Computed values

[r²SCAN+rVV10] orthorhombic cesium copper americium sulfide CsCuAm₂S₄ (Cmcm): N(EF) including spin-orbit coupling = 0.80 per eV per atom
[r2SCAN] Ta4AuAlC2 (P-6m2): N(EF) including spin-orbit coupling = 0.35 per eV per atom
[r2SCAN] chi-phase Re₂₄Sc₅: N(EF) including spin-orbit coupling = 0.49 per eV per atom
[r2SCAN] orthorhombic scandium gold germanide ScAuGe (Pnma): N(EF) including spin-orbit coupling = 0.12 per eV per atom
[r2SCAN] monoclinic PtSbP (P2₁/c): N(EF) including spin-orbit coupling = 0.07 per eV per atom
[r2SCAN] tetragonal Hf₂Co₂Ga intermetallic (P4/mbm): N(EF) including spin-orbit coupling = 0.70 per eV per atom
[r2SCAN] monoclinic calcium tin germanide Ca₈SnGe₂ (C2/m): N(EF) including spin-orbit coupling = 0.46 per eV per atom
[r2SCAN] orthorhombic barium rhodium antimonide BaRh₅Sb₃ (Cmcm): N(EF) including spin-orbit coupling = 0.49 per eV per atom
[r2SCAN] hexagonal Hf₇Co₃ intermetallic (P6₃mc): N(EF) including spin-orbit coupling = 0.94 per eV per atom, binding energy per atom relative to free atoms (SOC included) = 5.79 eV atom⁻¹
[r2SCAN] tetragonal Y₅Au₂Bi intermetallic (I4/mcm): N(EF) including spin-orbit coupling = 0.85 per eV per atom
[r2SCAN] tetragonal ScMgSn₂ intermetallic (P4/mmm): N(EF) including spin-orbit coupling = 0.54 per eV per atom
[r2SCAN] SrPd2AlSn (P4/nmm): N(EF) including spin-orbit coupling = 0.57 per eV per atom